{"formula": "As3In5O2S", "sg": "Pmm2", "case": "uniaxial strain ε = -0.8% along [100]", "xc": "r²SCAN", "calculated band gap E_g [eV]": 0.00}
{"formula": "MoN2", "sg": "P63/mmc", "xc": "r²SCAN", "calculated band gap E_g [eV]": 1.24}
{"formula": "GaIn2Se3", "sg": "C2/m", "xc": "DD-PBE0", "calculated band gap E_g [eV]": 1.62}
{"formula": "strontium scandate", "sg": "Fd-3m", "xc": "HSE06", "calculated band gap E_g [eV]": 5.31}
{"formula": "MgCN2", "sg": "R-3m", "xc": "HSE06", "calculated band gap E_g [eV]": 5.15}
{"formula": "NiAuSn8Sb10", "sg": "Cmmm", "xc": "HSE06", "calculated band gap E_g [eV]": 0.00}
{"formula": "NbS3Te3W2", "sg": "Cm", "case": "+1.2% (100) biaxial strain", "xc": "rVV10", "calculated band gap E_g [eV]": 0.00}
{"formula": "Ir2NbSb2Y", "sg": "Pmn21", "xc": "r²SCAN", "calculated band gap E_g [eV]": 0.79}
{"formula": "indium sesquioxide", "sg": "C2/m", "case": "at 8 GPa", "xc": "revTPSS", "calculated band gap E_g [eV]": 0.84, "measured": "In2O3 (bixbyite) at ambient pressure: optical gap = 3.7 eV (onset of strong direct absorption, not the fundamental gap, optical absorption)"}
{"formula": "zirconium disilicide", "sg": "P6422", "case": "same cell size and shape as TaSi2", "xc": "PBEsol", "calculated band gap E_g [eV]": 0.00, "measured": "unstrained ZrSi2 (Cmcm): band gap = 0 eV (metallic, no gap)"}
{"formula": "Al4CuMo5", "sg": "P4/mmm", "xc": "BEEF-vdW", "calculated band gap E_g [eV]": 0.00}
{"formula": "GaIn2SSe2", "sg": "P3m1", "case": "+2.4% shear, axes [1-100] and [0001]", "xc": "r²SCAN+D4", "calculated band gap E_g [eV]": 0.98}